Simulation summary

With GGA-PBEsol, we obtain for Ta₃Nb₃C₂N in #143 a unit cell volume (Z = 1) of 121.4 Å³ and a volume per atom of 13.48 Å³.
Calculations on HfTa₂C₃ in #71 with r²SCAN yield a unit cell volume of 138.0 Å³, a number of formula units Z of 2 and a volume per atom of 11.50 Å³.
With PET-OMAD-S (machine-learned potential), we obtain for rock-salt InP in Fm-3m a unit cell volume (8 atoms) of 162.9 Å³ and a volume per atom of 20.36 Å³.
With r²SCAN, we obtain for Ca3Fe4P4 in I-43m a unit cell volume of 365.2 Å³ and a number of atoms in the cell of 22.
Calculations on FeCo in #38 with r²SCAN (remark: doubtful: it relaxed to a cell whose proportions differ from the given one's by over 8%) yield a unit cell volume of 137.9 Å³ and a number of formula units Z of 6.
With MACE-MPA-0 (machine-learned potential), we obtain for BaSr in #65 a unit cell volume of 233.3 Å³ and a number of formula units Z of 2.
Calculations on YRu₃B₂ in #191 with r²SCAN yield a unit cell volume of 78.42 Å³ and a number of atoms in the cell of 6.
Calculations on C₁₈H₂₂N₂O₄ in #2 with rVV10 yield a unit cell volume of 392.1 Å³, a number of atoms in the cell of 46 and a volume per atom of 8.524 Å³.
With GGA-PBE, we obtain for TiBO₃ in #15 a unit cell volume (Z = 8) of 347.2 Å³.
With rev-vdW-DF2, we obtain for ZrNbSe₂Te₂ in #10 a unit cell volume of 158.9 Å³ and a number of formula units Z of 1.
Calculations on Y₂C electride with HSE yield a unit cell volume (hexagonal axes) of 207.6 Å³, a number of atoms in the cell of 9 and a volume per atom of 23.07 Å³.
Calculations on SiSe₂ in #122 with PET-OMat-S (machine-learned potential) yield a unit cell volume (12 atoms) of 333.8 Å³.
With r²SCAN, we obtain for BaLaScOsSiO₃ in #129 a unit cell volume (Z = 2) of 267.2 Å³ and a volume per atom of 16.70 Å³.
With GGA-PBE, we obtain for CsSnBrCl2 in P4/mmm a unit cell volume (Z = 1) of 186.4 Å³.
With EAM (force field), we obtain for L12 AgCu₃ a unit cell volume of 54.16 Å³ and a number of formula units Z of 1.
Calculations on Na2LiInBr6 in R3 with r2SCAN+D3(BJ)-ATM yield a unit cell volume (hexagonal axes, 30 atoms) of 859.6 Å³ and a volume per atom of 28.65 Å³.
With r²SCAN, we obtain for Ba₃Zn₄Ge₂ in #12 a unit cell volume of 502.4 Å³, a number of formula units Z of 2 and a volume per atom of 27.91 Å³.
Calculations on TeO2 in P42/mbc with HSE06+D3(BJ) yield a unit cell volume (Z = 8) of 376.6 Å³.
Calculations on TaNb₂N₃ in #38 with GGA-PBEsol yield a unit cell volume of 127.8 Å³ and a number of atoms in the cell of 12.
Calculations on InGa₃BP₅ in #160 with GFN1-xTB (tight binding) yield a unit cell volume (hexagonal axes) of 629.2 Å³ and a number of atoms in the cell of 30.
Calculations on HfRhCuAl in #216 with r²SCAN yield a unit cell volume (16 atoms) of 242.3 Å³ and a volume per atom of 15.15 Å³.
With r²SCAN, we obtain for SrC₂ in #12 a unit cell volume of 232.9 Å³ and a number of atoms in the cell of 12.
Calculations on ScTaMn₄ in #160 with r²SCAN yield a unit cell volume (hexagonal axes) of 267.5 Å³ and a number of formula units Z of 3.
With r²SCAN, we obtain for LaCu₂Zn in #194 a unit cell volume of 154.1 Å³ and a number of formula units Z of 2.